crystal	space group	functional	result
Gd3In5	Cmcm	DFT-r2SCAN	unit-cell volume 842.2 Å³; number of formula units Z 4
Cs3Zr4Se8	R3m	r2SCAN+rVV10	unit-cell volume (hexagonal axes) 1319 Å³; number of formula units Z 3
Y2AuCuGe2	P3m1	DFT-r2SCAN	unit-cell volume 119.6 Å³; number of atoms in the cell 6; volume per atom 19.94 Å³
In2Au3As5	R3m	DFT-HSE06	unit-cell volume (hexagonal axes, Z = 3) 772.9 Å³
HgPCl	R3m	PBE+D3(BJ)	unit-cell volume (hexagonal axes, Z = 3) 245.7 Å³
InNa3O2	Pmmm	MACE-MPA-0 (machine-learned potential)	unit-cell volume (6 atoms) 106.8 Å³
Sc6InN7	R-3m	DFT-PBEsol	unit-cell volume (hexagonal axes, 42 atoms) 478.4 Å³
Rh4AuMg3	I41/amd	DFT-PBEsol	unit-cell volume (Z = 4) 472.2 Å³